formula, symmetry, theory, result
CaLa2Ga2, "P4/mbm, tetragonal", r²SCAN, conventional cell volume 297.6 Å³; number of atoms in the cell 10; volume per atom 29.76 Å³
TaTiSi2, "Pmmm, orthorhombic", GGA-PBEsol, unit cell volume (Z = 1) 59.24 Å³
CoMnCSe, "Pmn2_1, orthorhombic", GGA-PBEsol, unit-cell volume 95.99 Å³; number of atoms in the cell 8; volume per atom 12.00 Å³
M-Nb2O5, -, r²SCAN, conventional cell volume 1592 Å³; number of formula units Z 16
PNCl2, "P4_1, tetragonal", rev-vdW-DF2, volume of the conventional unit cell (16 atoms) 346.6 Å³
CuMg2AlTe4, "I-42m, tetragonal", MACE-MPA-0 (machine-learned potential), unit cell volume (Z = 2) 500.7 Å³; volume per atom 31.30 Å³
EuPtBi, "P6_3/mmc, hexagonal", r²SCAN, unit cell volume 159.2 Å³; number of atoms in the cell 6; volume per atom 26.54 Å³
CaRu2BGe2, "P4/mmm, tetragonal", PET-OMAD-S (machine-learned potential), unit-cell volume 92.95 Å³; number of formula units Z 1; volume per atom 15.49 Å³